r2SCAN+rVV10 with HSE06 band edges gives a tin substitutional on indium (SnIn) in Cs₂RbInP₂ [Ibam] (under the most favorable growth conditions for the defect) (remark: further charges may be stable) a defect formation energy ΔHD,q (q = +1, EF = EV) of -0.70 eV and a defect formation energy ΔHD,q (q = -1, EF = EV) of 2.74 eV.
r2SCAN with HSE06 band edges gives a fluorine substitutional on oxygen (FO) in kappa-Al₂O₃ (4a (0.02, 0.82, 0.13), allowed μi giving the lowest defect ΔHf) (remark: further charges may be stable) a defect formation energy ΔHD,q (q = +1, EF = EV) of -3.58 eV and a defect formation energy ΔHD,q (q = -1, EF = EV) of 9.57 eV.
r2SCAN with HSE06 band edges predicts that Mg vacancy in Cs4Mg3H10 [Cmce] (site 8f at 0 0.12 0.84, in equilibrium with the phases into which the crystal would decompose) has a defect formation energy ΔHD,q (q = +2, EF = EV) of -1.74 eV, a defect formation energy ΔHD,q (q = +1, EF = EV) of 0.95 eV, a defect formation energy ΔHD,q (q = 0, EF = EV) of 2.14 eV, a defect formation energy ΔHD,q (q = -1, EF = EV) of 5.69 eV and a defect formation energy ΔHD,q (q = -2, EF = EV) of 8.15 eV.
r2SCAN with HSE06 band edges predicts that a tin substitutional on bismuth (SnBi) in ferroelectric SrBi₂Ta₂O₉ (under the most favorable growth conditions for the defect) has a defect formation energy ΔHD,q (q = +1, EF = EV) of -0.83 eV, a defect formation energy ΔHD,q (q = 0, EF = EV) of 1.77 eV and a defect formation energy ΔHD,q (q = -1, EF = EV) of 4.01 eV.
r2SCAN with HSE06 band edges gives a lanthanum-site vacancy (VLa) in BaLa₂ZnS₅ [I4/mcm] (under the most favorable growth conditions for the defect) (remark: further charges may be stable) a defect formation energy ΔHD,q (q = +3, EF = EV) of 2.16 eV, a defect formation energy ΔHD,q (q = +1, EF = EV) of 1.33 eV, a defect formation energy ΔHD,q (q = -1, EF = EV) of 2.97 eV and a defect formation energy ΔHD,q (q = -3, EF = EV) of 4.59 eV.
r2SCAN with HSE06 band edges gives a chromium substitutional on antimony (CrSb) in Bi₃SbO₇ [P1̄] (1a (0, 0, 0), allowed μi giving the lowest defect ΔHf) a defect formation energy ΔHD,q (q = +1, EF = EV) of 0.41 eV, a defect formation energy ΔHD,q (q = 0, EF = EV) of 1.22 eV, a defect formation energy ΔHD,q (q = -1, EF = EV) of 2.61 eV and a defect formation energy ΔHD,q (q = -2, EF = EV) of 4.32 eV.
r2SCAN with HSE06 band edges gives a germanium-on-zinc antisite defect (GeZn) in melilite-type Ba₂ZnGe₂O₇ (under the most favorable growth conditions for the defect) (remark: further charges may be stable) a defect formation energy ΔHD,q (q = +2, EF = EV) of -5.65 eV, a defect formation energy ΔHD,q (q = +1, EF = EV) of -1.73 eV and a defect formation energy ΔHD,q (q = 0, EF = EV) of 1.20 eV.
r2SCAN with HSE06 band edges gives F on O's site in Sr2Bi2O2Se3 [C2/m] (in the growth that favours it most) a defect formation energy ΔHD,q (q = +1, EF = EV) of -0.31 eV, a defect formation energy ΔHD,q (q = 0, EF = EV) of 1.35 eV and a defect formation energy ΔHD,q (q = -1, EF = EV) of 2.47 eV.
r2SCAN with HSE06 band edges gives a selenium substitutional on phosphorus (SeP) in Li₃P₇ [P2₁2₁2₁] (4a (0.03, 0.93, 0.23), allowed μi giving the lowest defect ΔHf) a defect formation energy ΔHD,q (q = +1, EF = EV) of 0.89 eV, a defect formation energy ΔHD,q (q = 0, EF = EV) of 2.34 eV and a defect formation energy ΔHD,q (q = -1, EF = EV) of 3.84 eV.
r2SCAN with HSE06 band edges predicts that Zr on Sc's site in RbBaScSi3O9 [P21/c] (in the growth that favours it most) (remark: further charges may be stable) has a defect formation energy ΔHD,q (q = +1, EF = EV) of -4.12 eV.
r2SCAN with HSE06 band edges predicts that a fluorine substitutional on sulfur (FS) in Ag₂InGaS₄ [I4̄] (under the most favorable growth conditions for the defect) has a defect formation energy ΔHD,q (q = +1, EF = EV) of 0.04 eV and a defect formation energy ΔHD,q (q = -1, EF = EV) of 2.96 eV.
r2SCAN with HSE06 band edges gives a sulfur substitutional on oxygen (SO) in α-Ga₂O₃ (under the most favorable growth conditions for the defect) (remark: further charges may be stable) a defect formation energy ΔHD,q (q = +4, EF = EV) of -3.34 eV, a defect formation energy ΔHD,q (q = +3, EF = EV) of -1.55 eV, a defect formation energy ΔHD,q (q = +1, EF = EV) of 1.27 eV and a defect formation energy ΔHD,q (q = 0, EF = EV) of 2.71 eV.